Computed values

Crystal  Space group  Functional  Result
CaY  P3m1  r²SCAN  energy above the convex hull 58 meV per atom; energy of cohesion 3.04 eV atom⁻¹; N(EF) 0.59 per eV per atom; bare electronic specific heat coefficient γ 2.78 mJ/(mol K²); ρ_calc 2.83 g cm⁻³
monoclinic MnIF2  #12  r2SCAN+U+rVV10  energy above the convex hull 158 meV per atom; N(EF) 0.17 per eV per atom; bare electronic specific heat coefficient γ 1.60 mJ/(mol K²); ρ_calc 4.79 g cm⁻³; DFT+SOC formation energy -2.054 eV atom⁻¹
orthorhombic Hf3RuIr2  #65  r²SCAN  energy above the convex hull 80 meV per atom; energy of cohesion 7.52 eV atom⁻¹; N(EF) 0.58 per eV per atom; bare electronic specific heat coefficient γ 8.22 mJ/(mol K²); ρ_calc 16.4 g cm⁻³; DFT+SOC formation energy -0.915 eV atom⁻¹
Hf2Ti2N3  C2/m  r²SCAN  energy above the convex hull 0.0 meV per atom; energy of cohesion 6.95 eV atom⁻¹; N(EF) 0.42 per eV per atom; bare electronic specific heat coefficient γ 7.00 mJ/(mol K²); ρ_calc 9.78 g cm⁻³; DFT+SOC formation energy -1.743 eV atom⁻¹
tetragonal Ca2AuZn3Al4  #115  r²SCAN  energy above the convex hull 54 meV per atom; energy of cohesion 3.02 eV atom⁻¹; N(EF) 0.35 per eV per atom; bare electronic specific heat coefficient γ 8.2 mJ/(mol K²); ρ_calc 4.98 g cm⁻³; DFT+SOC formation energy -0.389 eV atom⁻¹
In2Ga9Al  P4/mmm  r²SCAN  energy above the convex hull 112 meV per atom; energy of cohesion 2.72 eV atom⁻¹; N(EF) 0.41 per eV per atom; bare electronic specific heat coefficient γ 11.6 mJ/(mol K²); ρ_calc 6.27 g cm⁻³
tetragonal Sc2MgH2  #139  r²SCAN  energy above the convex hull 0.0 meV per atom; energy of cohesion 3.36 eV atom⁻¹; N(EF) 0.33 per eV per atom; bare electronic specific heat coefficient γ 3.95 mJ/(mol K²); ρ_calc 2.64 g cm⁻³
Mg4In3Bi  Pmma  r²SCAN  energy above the convex hull 98 meV per atom; energy of cohesion 2.13 eV atom⁻¹; N(EF) 0.41 per eV per atom; bare electronic specific heat coefficient γ 7.76 mJ/(mol K²); ρ_calc 5.65 g cm⁻³; DFT+SOC formation energy -0.083 eV atom⁻¹
TaCrPd6  P4/mmm  r²SCAN  energy above the convex hull 0.0 meV per atom; energy of cohesion 4.86 eV atom⁻¹; N(EF) 0.39 per eV per atom; bare electronic specific heat coefficient γ 7.28 mJ/(mol K²); ρ_calc 12.01 g cm⁻³; DFT+SOC formation energy -0.353 eV atom⁻¹
hexagonal CaLaAu2Sb2  #194  r2SCAN+rVV10  energy above the convex hull 20 meV per atom; energy of cohesion 4.27 eV atom⁻¹; N(EF) 0.34 per eV per atom; bare electronic specific heat coefficient γ 4.86 mJ/(mol K²); ρ_calc 8.65 g cm⁻³; DFT+SOC formation energy -1.002 eV atom⁻¹
Ti2Zn3Ga3  Pmmm  r²SCAN  energy above the convex hull 0.0 meV per atom; energy of cohesion 3.19 eV atom⁻¹; N(EF) 0.29 per eV per atom; bare electronic specific heat coefficient γ 5.44 mJ/(mol K²); ρ_calc 7.06 g cm⁻³
rhombohedral Ca3Pd4  #148  r²SCAN  energy above the convex hull 70 meV per atom; energy of cohesion 3.86 eV atom⁻¹; N(EF) 0.41 per eV per atom; bare electronic specific heat coefficient γ 6.79 mJ/(mol K²); ρ_calc 6.28 g cm⁻³